Simulation summary

tin diselenide (SnSe2) (#227)
functional: r²SCAN + spin-orbit coupling
remark: The undoped crystal's own electrons and holes change the coefficient by 10 μV/K or more up to 10¹⁹ per cm³ at 600 K and up to 10²⁰ at 900 K, and the second set's often at heavier doping and lower temperature too. Those values, of which some even have their sign reversed, hang on the gap, and on giving electrons and holes the same relaxation time. r2SCAN usually makes a gap too narrow. HSE06 gives these bands a gap of 0.92 eV
equilibrium electron-hole pair density of the undoped crystal at 300 K: 1e+15 cm⁻³
equilibrium electron-hole pair density of the undoped crystal at 600 K: 8.6e+17 cm⁻³
equilibrium electron-hole pair density of the undoped crystal at 900 K: 1e+19 cm⁻³